DFT-r2SCAN gives Cr4 In1 Ni1 S8 (F4̄3m) an isochoric heat capacity (50 K) of 50 J/(mol K), an isochoric heat capacity (100 K) of 150 J/(mol K), an isochoric heat capacity (200 K) of 266 J/(mol K), an isochoric heat capacity (298 K) of 307 J/(mol K), an isochoric heat capacity (600 K) of 337 J/(mol K) and an isochoric heat capacity (1000 K) of 344 J/(mol K). DFT-r2SCAN predicts that Co1 La2 (R3̄m) has an energy above hull of 95 meV/atom, a cohesive energy of 4.16 eV/atom, a states at Fermi level of 1.08 per eV per atom, an unenhanced Sommerfeld coefficient of 7.65 mJ/(mol K²) and a density of 6.33 g/cm³. r2SCAN, harmonic gives Hf1 O1 Ti2 (C2/c) a ratio of the lowest phonon gap's upper edge to its lower (1 if there is no gap) by r2SCAN of 1.11, a zero-point energy by r2SCAN of 47.6 meV per atom, a vibrational entropy at 298 K by r2SCAN of 98.0 J/(mol K) and a harmonic heat capacity per volume at 298 K by r2SCAN of 2.431 MJ/(m³·K). DFT-r2SCAN gives Y4MnGe8 (Pmm2) an energy above hull of 55 meV/atom, a cohesive energy of 4.52 eV/atom, a states at Fermi level of 0.32 per eV per atom, an unenhanced Sommerfeld coefficient of 9.9 mJ/(mol K²) and a density of 6.10 g/cm³. In experiments on Nb (Im-3m), the heat capacity is 25.3 J/(mol K) (bcc, 298 K). DFT-r2SCAN gives Nb (Im-3m) a heat capacity at constant pressure at 300 K of 25.3 J/(mol K), a specific heat at 300 K of 0.272 J/(g K) and an electrons part of heat capacity of 1.0 J/(mol K). DFT-r2SCAN predicts that Ag1 B6 Ba7 O18 (P1̄) has an isochoric heat capacity (50 K) of 157 J/(mol K), an isochoric heat capacity (100 K) of 320 J/(mol K), an isochoric heat capacity (200 K) of 477 J/(mol K), an isochoric heat capacity (298 K) of 566 J/(mol K), an isochoric heat capacity (600 K) of 701 J/(mol K) and an isochoric heat capacity (1000 K) of 758 J/(mol K). r2SCAN+U predicts that Ba2 Cu2 O6 Sb1 (C2/m) has an energy above hull of 69 meV/atom, a states at Fermi level of 0.33 per eV per atom, an unenhanced Sommerfeld coefficient of 8.6 mJ/(mol K²), a density of 6.36 g/cm³ and a formation energy with spin-orbit coupling of -1.909 eV/atom. DFT-r2SCAN predicts that La1 Ni8 Y3 (R3m) has an energy above hull of 16 meV/atom, a cohesive energy of 4.79 eV/atom, a states at Fermi level of 0.37 per eV per atom, an unenhanced Sommerfeld coefficient of 10.6 mJ/(mol K²) and a density of 7.89 g/cm³. DFT-r2SCAN gives Bi1 C4 Ti6 (Cmcm) an energy above hull of 62 meV/atom, a cohesive energy of 6.32 eV/atom, a states at Fermi level of 0.31 per eV per atom, an unenhanced Sommerfeld coefficient of 7.9 mJ/(mol K²), a density of 6.44 g/cm³ and a formation energy with spin-orbit coupling of -0.778 eV/atom. r2SCAN+rVV10 gives Bi1 In1 Se2 (C2/m) an energy above hull of 42 meV/atom, a cohesive energy of 3.13 eV/atom, a states at Fermi level of 0.02 per eV per atom, an unenhanced Sommerfeld coefficient of 0.20 mJ/(mol K²), a density of 6.63 g/cm³ and a formation energy with spin-orbit coupling of -0.463 eV/atom. DFT-r2SCAN gives Co₂Zn₁₁ a volume change on forming from the elements of -4.39 %, a heat of formation of -87.8 kJ/mol, an energy above competing phases of -32.0 kJ/mol, a Young's modulus of 148.700 GPa, a bulk modulus of 115.3 GPa and a shear modulus of 57.8 GPa. DFT-r2SCAN predicts that Hf3 N1 Ta1 (Pm3̄m) has an energy above hull of 82 meV/atom, a cohesive energy of 7.13 eV/atom, a states at Fermi level of 0.50 per eV per atom, an unenhanced Sommerfeld coefficient of 5.90 mJ/(mol K²), a density of 13.86 g/cm³ and a formation energy with spin-orbit coupling of -0.763 eV/atom. DFT-r2SCAN gives Al1 In2 Ti5 (I4/mmm) an energy above hull of 11 meV/atom, a cohesive energy of 4.25 eV/atom, a states at Fermi level of 0.83 per eV per atom, an unenhanced Sommerfeld coefficient of 15.60 mJ/(mol K²) and a density of 5.72 g/cm³. PBEsol+DMFT gives La4Ti2Zn2Bi3AsO4 (Fmm2) an electronic heat capacity coefficient γ of 28.58 mJ/(mol K²). PBEsol+DMFT predicts that Ir1 Ru1 Y1 (Imma) (+3% isotropic strain within the (001) plane) has an electronic heat capacity coefficient γ of 9.162 mJ/(mol K²). r2SCAN+rVV10 predicts that Au1 Ba4 Br1 I2 (P2/m) has an energy above hull of 28 meV/atom, a cohesive energy of 3.60 eV/atom, a states at Fermi level of 0.53 per eV per atom, an unenhanced Sommerfeld coefficient of 9.92 mJ/(mol K²), a density of 5.55 g/cm³ and a formation energy with spin-orbit coupling of -1.462 eV/atom.